Simulation summary

formula, symmetry, system, theory, remark, result
ScCoTlCl6, "C2, #5", -, hybrid DFT (HSE06), -, calculated Eg^dir 3.92 eV; calculated band-gap energy (incl. SOC) 3.90 eV
OsRbCsO4, "I-4, #82", -, r²SCAN+rVV10, -, ΔHf -1.5 eV atom⁻¹
HfPd6Cu5, Cmmm, -, DFT (r2SCAN), -, Hf 5d projected DOS at the Fermi level (states/eV per Hf atom) 0.42; Pd 4d projected DOS at the Fermi level (states/eV per Pd atom) 0.17; Cu 3d projected DOS at the Fermi level (states/eV per Cu atom) 0.14
SnCuSeF, "P4/nmm, #129", conduction electrons, HSE06 + SOC, -, S at carrier concentration 1e+18 cm⁻³ and T = 600 K -582 μV K⁻¹; S at carrier concentration 1e+19 cm⁻³ and T = 600 K -386 μV K⁻¹; S at carrier concentration 1e+20 cm⁻³ and T = 600 K -204 μV K⁻¹; S at carrier concentration 1e+21 cm⁻³ and T = 600 K -79 μV K⁻¹
Sr2InTaO6, C2/m, Mg on In's site, r²SCAN with HSE06 band edges, further charges may be stable, number of unpaired electrons per defect of charge +2 1; number of unpaired electrons per defect of charge 0 1; number of unpaired electrons per defect of charge -1 0.00
Ag3Pt, "C2/m, #12", -, DFT (r2SCAN), -, ΔHf 0.0 eV atom⁻¹
Ba2SH2, "P-3m1, #164", -, DFT (LDA), -, hole eff. mass (directional harmonic avg.) 0.646 m₀
Sn2AgSr, "Cmcm, #63", -, DFT (r2SCAN), -, CIELAB lightness 74; a* 0.00; CIELAB b* -1; CIELAB chroma 1
tungsten dinitride (WN2), "Fd-3m, #227", -, DFT (r2SCAN), -, tungsten electric field gradient (Vzz) 0.00 ×10²¹ V/m²; nitrogen electric field gradient (Vzz) -0.76 ×10²¹ V/m²; (Vxx − Vyy)/Vzz at the N site 0.00; absolute value of eQV_zz/h at the nitrogen nucleus 0.374 MHz; highest nuclear quadrupole resonance frequency of nitrogen 0.280 MHz
Heusler MnPd2Ge, -, -, DFT (r2SCAN), -, average QTAIM atomic volume of Pd 16.9 Å³; average QTAIM atomic volume of Mn 10.7 Å³; average QTAIM atomic volume of Ge 14.7 Å³
Fm-3m Mg2Ge(111) on P4mm BaTiO3(210), -, -, r²SCAN+rVV10 with HSE06 band edges, -, hole barrier from Mg2Ge into BaTiO3 3.26 eV; electron barrier from BaTiO3 into Mg2Ge 0.39 eV
PtRh2Nb3, "P4/mmm, #123", -, DFT (r2SCAN), -, Im ε_inter at ħω = 0.5 eV 57; Im ε_inter at ħω = 0.75 eV 35; Im ε_inter at ħω = 1 eV 27; Im ε_inter at ħω = 1.25 eV 27; Im ε_inter at ħω = 1.5 eV 29; Im ε_inter at ħω = 2 eV 35
Mg6CrN5, P63/mcm, -, DFT (r2SCAN), -, average volume per atom 12 Å³/atom
Al5In2As4Sb3, "Cm, #8", "neutral As-on-Al antisite defect (AsAl) (site 4 of 5), 42-atom supercell", r²SCAN50, -, calculated widest gap in the density of states around EF 2.545 eV; calculated gap between the highest occupied and lowest unoccupied levels 2.545 eV; net μ_spin per cell 0.000 μ_B; largest local spin magnetic moment μ_spin 0.000 μ_B
BiBaKPoO6, "P21/m, #11", -, hybrid DFT (HSE06), -, calculated band-gap energy (incl. SOC) 0.00 eV
Pd2Sc3Mg(110) surface, "P4/mmm, #123", 7.1 Å slab, hybrid DFT (HSE06), doubtful, D(E) averaged from about 0.2 eV below to about 0.2 eV above EF 0.739 states/eV per atom
PdBr2, C2/c, electrons, HSE06 + SOC, -, maximum power factor per unit relaxation time (PF/τ) for Seebeck magnitudes ≥ 100 μV/K at 300 K 10 ×10¹⁰ W/(m K² s)
Sn5CaSe6, "C2/m, #12", -, r²SCAN + SOC, "The undoped crystal's own electrons and holes change the coefficient by 10 μV/K or more up to 10¹⁹ per cm³ at 600 K and up to 10¹⁹ at 900 K, and the second set's often at heavier doping and lower temperature too. Those values hang on the gap, and on giving electrons and holes the same relaxation time. r2SCAN usually makes a gap too narrow. HSE06 gives these bands a gap of 0.35 eV", "thermopower S (undoped, T = 300 K) 20 μV K⁻¹; thermopower S (undoped, T = 600 K) 24 μV K⁻¹; thermopower S (undoped, T = 900 K) 18 μV K⁻¹"
Al4AuRu3, "Pmmm, #47", -, DFT (r2SCAN), -, shortest Ru–Al bond length 2.50 Å; shortest Au–Al bond length 2.61 Å
SnGa3Rh4Sr2, "P-4m2, #115", -, DFT (r2SCAN), -, average QTAIM atomic volume of Sr 18.0 Å³; average QTAIM atomic volume of Rh 23.0 Å³; average QTAIM atomic volume of Ga 16.3 Å³; average QTAIM atomic volume of Sn 21.1 Å³
ordered WSe0.5S1.5, "Pm, #6", -, HSE06 + SOC, -, "σ/τ (undoped, 900 K) 0.0012 ×10¹⁸ per Ω m s"
NpOI, "P4/nmm, #129", "freestanding sheet, 3 layers thick", rVV10, -, cleaving energy 0.4 J/m^2
Mg3ZnO4, Cmmm, -, r²SCAN shifted to the HSE06 gap, -, long-wavelength limit of the optical refractive index n∞ 1.77; high-frequency dielectric constant 3.12; refractive index at a wavelength of 589 nm 1.79; optical birefringence (λ → ∞) 0.002; Δn at 589 nm 0.002; Abbe's number 56
Ca2N2F, C2/c, -, DFT (r2SCAN), -, rms atomic displacement of calcium per Cartesian direction at 298 K 0.089 Å; rms atomic displacement of nitrogen per Cartesian direction at 298 K 0.091 Å; rms atomic displacement of fluorine per Cartesian direction at 298 K 0.113 Å